[DFT (r2SCAN)] AgPS2 (C2/c): ΔE_hull = 80 meV per atom, E_coh = 3.21 eV/atom, crystallographic density Dx = 3.78 g/cm³
[DFT (r2SCAN)] Y2Pd5Pt5 (Pmmm): imaginary part of the interband dielectric function at 3 eV = 12, imaginary part of the interband dielectric function at 5 eV = 6.2
[DFT (r2SCAN)] Cs2CeNp3O12 (R-3m): calculated minimum vertical gap between the valence and conduction bands = 1.46 eV, calculated electronic band gap Eg with SOC included = 1.25 eV
[r2SCAN+U] Ba3Mn2V4O14F2 (C2/m), at 600 K: phonon frequency at which cumulative κ_lat reaches 50% of the total = 45 cm^-1, phonon frequency at which cumulative κ_lat reaches 90% of the total = 405 cm^-1
[DFT (r2SCAN)] B20 RuGe, point defect Ir_Ru, substitution level 1/16: substitution energy E_sub = 0.30 eV
[r2SCAN+rVV10] RuBr4 (Cmmm): calculated minimum vertical gap between the valence and conduction bands = 0.81 eV
[hybrid DFT (HSE06)] GaB4As5 (Imm2): calculated lowest direct bandgap = 1.194 eV
[r2SCAN+rVV10] Ca5Sb2Te2 (Cmce): calculated minimum vertical gap between the valence and conduction bands = 0.99 eV, calculated electronic band gap Eg with SOC included = 0.83 eV
[PBEsol+DMFT] AlCrRh4Ga2 (P4/mmm), at 3 GPa: calculated band-gap energy = 0.00 eV
[DFT (r2SCAN)] Si5C7 (Pmm2), neutral Si vacancy (site 2 of 5), 48-atom cell (remark: doubtful: the result may have an error that comes from the set-up or the analysis): mean outward displacement of first-shell atoms from the defect site = 0.320 Å
[r2SCAN+rVV10] LaCeSbBr2 (P3m1): magnetic moment = 0.24 μB/atom
[DFT (r2SCAN)] Ti2Mn3Si (P6_3/mmc): E_f = -0.32 eV/atom
[DFT (PBEsol)] Cu2ZnSnS3Se (P1): softest optical mode frequency at q = 0 (negative if unstable) = 69.42 cm^-1
[r2SCAN with HSE06 band edges] Sn(SeO3)2 (P2_1/c), point defect N_O, crystallographic site 4e, x/a = 0.35, y/b = 0.65, z/c = 0.58: ZPL of the conduction-band-to-defect transition (initial charge state 0) = 2.72 eV, relaxation energy for electron capture in charge state 0 = 1.10 eV, ⟨ħω⟩ (e⁻ capture, initial q = 0) = 60 meV, lower bound on the HR factor for electron capture at charge 0 = 18.5, classical barrier for nonradiative electron capture in the 0 charge state = 0.60 eV, Eem (radiative e⁻ capture, initial charge 0) = 1.62 eV
[DFT (r2SCAN)] Sc3As2 (Pnma), (101) facet, top layer Sc, then Sc and ScAs2: vertical relaxation of surface scandium (negative towards the centre of the slab) = -0.14 Å
[hybrid DFT (HSE06)] Cs3Ag2MnCl8 (P-3m1): maximum magnitude of the atomic-sphere moment μ(Mn) = 4.17 μB
[DFT (r2SCAN)] YCo12B6 (R-3m), (11-20) surface, ending in YCo2B2 over 3 Co: workfunction = 4.09 eV
[DFT (r2SCAN)] SrTa2O3(PO4)2 (R-3m): cell volume per atom = 13.9 Å³/atom
[r2SCAN+rVV10] La2CrO6 (C2/c): E_f = -3.08 eV/atom
[DFT (r2SCAN)] Ba2GaSn2 (Amm2): Sn 5s electron count per atom (filled states) = 1.6, band center ε_5s − EF of occupied Sn states = -6.78 eV, Sn 5p electron count per atom (filled states) = 3.3, band center ε_5p − EF of occupied Sn states = -1.59 eV
[DFT (r2SCAN)] BaSrGa4O8 (P-31m): electron effective mass m* = 0.37 m_0
[rVV10] SnReS4 (C2/m), external pressure of 2 GPa: DOS within ~0.2 eV of EF = 0.630 states/eV per atom, largest on-site spin moment = 0.000 μB
[hybrid DFT (HSE06)] Sc2Ni6Si, (0001)-oriented film, thickness: approx. 11 Å, indexing: ordered cell, substitution: Fe for outermost Ni: magnetic moment = 0.80 μB/atom
[r2SCAN+DMFT at 600 K with a fixed double counting, paramagnetic] TaNb7Mn16Sn8 (I4mm): charge gap of the paramagnetic DMFT solution = 0.0 eV, maximum instantaneous local moment along a single axis (DMFT) = 2.52 μB, maximum single-axis long-lived local moment of the paramagnetic phase from DMFT = 1.59 μB